Calculated properties

formula	space group	functional	result
KTlAlF$_{5}$	P-6m2	DFT (r2SCAN)	unit-cell volume 273.1 Å³; number of formula units Z 2
Al$_{6}$As$_{2}$PSb$_{3}$	P31m	DFT (PBE)	unit-cell volume (Z = 1) 316.3 Å³
RbSbSeTe	R3m	DFT (PBEsol)	unit-cell volume (hexagonal axes, 12 atoms) 397.1 Å³
LaYV$_{2}$O$_{8}$	I-4	DFT (PBEsol)	unit-cell volume 297.5 Å³; number of formula units Z 2; volume per atom 12.40 Å³
BeCd2SeTe2	Imm2	hybrid DFT (HSE06)	unit-cell volume 338.9 Å³; number of atoms in the cell 12
Sc$_{2}$Mg$_{3}$Tl$_{3}$	P4/mmm	DFT (r2SCAN)	unit-cell volume (8 atoms) 183.0 Å³; volume per atom 22.88 Å³
rock-salt VN	Fm-3m	DFT (r2SCAN)	unit-cell volume 69.20 Å³; number of atoms in the cell 8; volume per atom 8.649 Å³
InAl$_{5}$Sb$_{6}$	P31m	MACE-MPA-0+D3(BJ) (machine-learned potential)	unit-cell volume (12 atoms) 357.3 Å³
BaZnBiH	P3m1	DFT (PBEsol)	unit-cell volume 94.36 Å³; number of atoms in the cell 4
KAs$_{4}$O$_{6}$F	C2/m	HSE06+D3	unit-cell volume 385.2 Å³; number of atoms in the cell 24; volume per atom 16.05 Å³
NiPd$_{3}$Si$_{8}$	Pm-3m	DFT (r2SCAN)	unit-cell volume (Z = 1) 183.2 Å³; volume per atom 15.27 Å³
Ga$_{2}$Al$_{2}$P$_{3}$Sb	C2	DFT (PBEsol)	unit-cell volume (16 atoms) 354.5 Å³; volume per atom 22.16 Å³
GeSbSe$_{3}$	R-3	MACE-MPA-0+D3(BJ) (machine-learned potential)	unit-cell volume (hexagonal axes) 796.3 Å³; number of atoms in the cell 30
Li2AuPS4	P1	DFT (r2SCAN)	unit-cell volume 162.4 Å³; number of formula units Z 1
Ca$_{2}$LaInN	P4/mmm	DFT (PBEsol)	unit-cell volume (Z = 1) 120.9 Å³
Ta$_{2}$Pt	I4/mcm	PET-OMat-S (machine-learned potential)	unit-cell volume 212.8 Å³; number of formula units Z 4
Hf$_{3}$N$_{4}$	Fd-3m	vdW-DF-cx	unit-cell volume (56 atoms) 735.5 Å³
In6NP2As3	P3m1	PET-OMAD-S (machine-learned potential)	unit-cell volume 300.4 Å³; number of atoms in the cell 12; volume per atom 25.04 Å³
Mg$_{2}$Cd$_{3}$S$_{5}$	R-3m	PET-MAD-S 1.6 (machine-learned potential)	unit-cell volume (hexagonal axes) 576.1 Å³; number of formula units Z 3
VGaC2	P6_3mc, #186	DFT (PBE)	unit-cell volume (Z = 2) 100.1 Å³
VNbMoP$_{3}$	R3	PET-MAD-S 1.6 (machine-learned potential)	unit-cell volume (hexagonal axes, 18 atoms) 261.7 Å³
Cr$_{2}$In	I4/mmm	DFT (r2SCAN)	unit-cell volume 85.99 Å³; number of atoms in the cell 6
Ba$_{8}$Sr$_{7}$Ca$_{8}$EuMo$_{8}$O$_{48}$	P1	HSEsol	unit-cell volume (Z = 1) 1107 Å³
ReVS4	Pnma, #62	r2SCAN+rVV10	unit-cell volume (Z = 4) 420.7 Å³